We ran r2SCAN meta-GGA on the (211) surface of KBaNb2O6 [Fm-3m] and found that its work function is 3.08 eV.
When the (100) surface of BaSr3Ir [P21] (ending in Sr over Ba) is calculated with r2SCAN+rVV10, the work function is 2.42 eV.
We ran r2SCAN meta-GGA on the (110) surface of Ho2Ni2Pb [No. 65] (top layer Ho, then Ni) and found that its work function is 3.26 eV.
We ran r2SCAN meta-GGA on the (101) surface of TbCu4Al8 [No. 139] (top layer Al, then TbCu2Al2) and found that its work function is 4.09 eV.
When the (11-1) surface of Fe6Ga [No. 12] is calculated with r2SCAN meta-GGA, the work function is 4.05 eV.
When the (110) surface of CaAuZn3 [No. 63] (5.1 Å film) is calculated with vdW-DF3-opt2 (remark: doubtful), the work function is 3.92 eV.
When the (11-3) surface of Sc2Ti3Si4 [No. 14] is calculated with r2SCAN meta-GGA, the work function is 3.80 eV.
We ran r2SCAN+D3(BJ)-ATM on the (100) surface of Mg5Zn4 [No. 139] (17.5 Å film) and found that its work function is 3.64 eV.
When a thin (101)-oriented layer of MoSi2 (about 12 Å thick, with As for the outermost Si) is calculated with r2SCAN meta-GGA, the work function is 4.76 eV.
When the (001) surface of Gd2AlGe2 [No. 15] (top layer half a layer of Al, then Gd) is calculated with r2SCAN meta-GGA, the work function is 3.25 eV.
When the (100) surface of Ag4Al3 [No. 71] (4.6 Å film) is calculated with v2-sregTM, the work function is 4.41 eV.
When the (201) surface of CaPd4P2 [P42/mnm] is calculated with r2SCAN meta-GGA, the work function is 4.23 eV.
We ran r2SCAN meta-GGA on the (001) surface of ZrIrSi [Pnma] (ending in Zr over Si) and found that its work function is 3.55 eV.
We ran r2SCAN meta-GGA on the (131) surface of YNiSi3 [No. 65] (top layer NiSi3, then 2 Y) and found that its work function is 4.00 eV.
When the (001) surface of Rh2WO6 [P42/mnm] (9.0 Å film) is calculated with DFT (PBEsol), the work function is 4.45 eV.
When the (110) surface of Fe2MnAl [No. 139] is calculated with r2SCAN meta-GGA, the work function is 4.26 eV.
When the (001) surface of C12H24MgO2 [No. 2] (top layer H, then H2C) is calculated with r2SCAN+rVV10, the work function is 1.90 eV.
We ran r2SCAN meta-GGA on a freestanding sheet of Ge4S6TeSe (remark: doubtful) and found that its work function is 5.40 eV.
We ran MS1 on the (001) surface of V2Ru [No. 63] (10.5 Å film) and found that its work function is 4.67 eV.
We ran r2SCAN meta-GGA on the (0001) surface of W2OsN [P63/mmc] and found that its work function is 5.76 eV.
When the (110) surface of ZrPdNiSn [No. 216] (4.5 Å film) is calculated with DFT (PBEsol), the work function is 4.20 eV.
When the (101) surface of BaSc4Al5 [No. 123] (13.6 Å film) is calculated with rev-vdW-DF2, the work function is 3.37 eV.
When the (10-11) surface of CaIr2O6 [No. 162] (13.2 Å film) is calculated with MVS (remark: doubtful), the work function is 5.65 eV.
We ran DFT (PBEsol) on the (110) surface of V2Mo [No. 139] (8.5 Å film) and found that its work function is 4.77 eV.